Calculated properties

formula & space group & case & method & remark & result \\
\hline
hafnia (HfO2) & P2_1/c & migration of the Sn interstitial, monoclinic, neutral charge state & r2SCAN meta-GGA & - & migration energy along [1 0 1] 2.16 eV; upper bound for the barrier height of long-range 3-D migration 2.59 eV \\
GaP & - & Ar migration by the interstitial mechanism, zinc-blende, charge 0 & RPA+ on HSE06's orbitals & - & E_m (3D) 0.91 eV \\
magnesium silicide (Mg2Si) & Fm-3m & migration of the Si interstitial, path: the easiest & r2SCAN on a learned potential's paths & - & activation energy for migration 1.12 eV \\
zinc telluride (ZnTe) & - & migration of the Na interstitial, zinc-blende, 1+ charge state & r2SCAN meta-GGA & this method missed its lab check & E_m (3D) 0.91 eV \\
aluminum oxide (Al2O3) & - & migration of the Ni interstitial, θ-phase, neutral charge state & CCSD(T) embedded in RPA+ & this method missed its lab check & migration energy along the [0 1 0] direction 0.38 eV \\
boron arsenide (BAs) & F-43m & migration of the Ni interstitial, zinc-blende, neutral charge state & HSE06 hybrid DFT & - & E_m (3D) 1.09 eV \\
gallium(III) nitride (GaN) & - & Ga vacancy diffusion, wurtzite, 3- charge state & r2SCAN meta-GGA & not checked against measurements & migration barrier for a nearest-neighbor hop of 3.18 Å 2.19 eV \\
stannic oxide (SnO2) & P4_2/mnm & migration of the Ta interstitial, rutile, 3+ charge state & HSE06 hybrid DFT & At the lowest form or the saddle a carrier is only weakly bound, and spreads over much of the supercell & barrier to migration along the (0 0 1) plane 2.02 eV \\
cadmium telluride (CdTe) & F-43m & migration of the Ca interstitial, zinc-blende, 2+ charge state & HSE06 hybrid DFT & - & E_m (3D) 1.09 eV \\
double perovskite UZnBa2O6 & - & migration of the Zn interstitial, ion charge: 2, path: the easiest & r2SCAN on a learned potential's paths & - & activation energy for migration 0.42 eV \\
IGZO (InGaZnO4) & - & migration of the Si interstitial, ordered crystalline, 4+ charge state & HSE06 hybrid DFT & In r2SCAN a form with the displaced host atom further from the guest, or the host further rearranged, lies up to 0.4 eV below the lowest compact form; this method missed its lab check & migration energy along the [0 1 0] direction 1.94 eV \\
yttrium oxyfluoride (YOF) & - & diffusion of Y-site Sn via Y vacancies, rhombohedral, 2- charge state & HSE06 hybrid DFT & this method missed its lab check & hopping barrier within the (0 0 1) plane 3.11 eV \\
silicon carbide (SiC) & - & diffusion of Si-site S via Si vacancies, 3C, 1+ charge state, unpaired electrons: 1 & CCSD(T) embedded in RPA+ & The program warned of gap_may_close and lost_moment; The program warned of embedding_orbital_count_uncertain, gap_may_close and lost_moment; this method missed its lab check & E_m (3D) 6.33 eV \\
zirconium dioxide (ZrO2) & - & migration of the Ru interstitial, monoclinic, 4+ charge state, unpaired electrons: 2 & HSE06 hybrid DFT & this method missed its lab check & migration energy along the [1 0 1] direction 2.86 eV \\
aluminum nitride (AlN) & P6_3mc & diffusion of N-site As via N vacancies, wurtzite, 1+ charge state & HSE06 hybrid DFT & - & barrier to migration along the (0 0 1) plane 4.97 eV; energy of the highest saddle point for an impurity jump 3.42 eV \\
Sc2O3 & Ia-3 & Cl migration by the interstitial mechanism, bixbyite, charge -1 & r2SCAN meta-GGA & In r2SCAN a form with the displaced host atom further from the guest, or the host further rearranged, lies up to 0.6 eV below the lowest compact form & E_m (3D) 1.77 eV \\